Compound	Symmetry	Theory	Magnetic moment per formula unit [μB]
Ca₂UPuP₄	P2/m	r²SCAN	6.0
MoBiF₆	R3̄	HSE	3.00